Calculated properties

Compound, Space group, System, Theory, Density of states within about 0.4 eV of the Fermi level [states/eV per atom]
CoNiSi, Pnma, "Mo substituting for Co, 1 in 8", HSEsol, 0.478
Cr23C6, Fm-3m, "Ge_{Cr} (12-fold site), substituted fraction x = 1/23", vdW-DF3-opt2, 0.822
Hf2TaS3Se3, P3m1, -, optB88-vdW, 0.278
Nb6RuAu, Pm-3, -, r2SCAN, 0.766